Computed values

Task: estimate the r2SCAN result for TiFe$_6$Ge (P4/mmm, #123).
Answer: shear modulus 57.1 GPa, Young's modulus 152 GPa, Poisson ratio 0.33, density 7.67 g/cm³, hydrostatic bulk modulus 144 GPa and universal anisotropy index 2.8

Task: estimate the r2SCAN result for Gd$_3$Ni$_2$ (C2/m, #12).
Answer: shear modulus 19.3 GPa, Young's modulus 52.0 GPa, Poisson ratio 0.35, density 8.49 g/cm³, hydrostatic bulk modulus 55.4 GPa and universal anisotropy index 1.2

Q: What does r2SCAN give for YMg$_4$Au$_5$ (P4/mmm, #123)?
A: The shear modulus is 34.0 GPa, the Young's modulus is 90.7 GPa, the Poisson ratio is 0.33, the density is 10.5 g/cm³, the hydrostatic bulk modulus is 90.0 GPa and the universal anisotropy index is 1.3.

Task: estimate the r2SCAN result for La$_6$Ir$_3$Sn (I4/mcm, #140).
Answer: shear modulus 17 GPa and Young's modulus 47 GPa

Task: estimate the r2SCAN result for KNaTeO3·3H2O (P31c).
Answer: shear modulus 17.0 GPa, Young's modulus 42.6 GPa, Poisson ratio 0.25, density 2.97 g/cm³, hydrostatic bulk modulus 28.6 GPa and universal anisotropy index 0.17

Task: estimate the r2SCAN+U result for Cu$_9$(PO$_4$)$_8$ (P$\bar{1}$, #2).
Answer: shear modulus 34 GPa and Young's modulus 83 GPa

Q: What does r2SCAN give for SmPtGa (Pnma, #62)?
A: The shear modulus is 30.6 GPa, the Young's modulus is 84.3 GPa, the Poisson ratio is 0.38, the density is 11.4 g/cm³, the hydrostatic bulk modulus is 114 GPa and the universal anisotropy index is 0.97.

Task: estimate the r2SCAN+rVV10 result for Sr$_2$SnGeN (P2$_1$/m, #11).
Answer: shear modulus 31.4 GPa, Young's modulus 77.8 GPa, Poisson ratio 0.24, density 5.04 g/cm³, hydrostatic bulk modulus 48.9 GPa and universal anisotropy index 0.49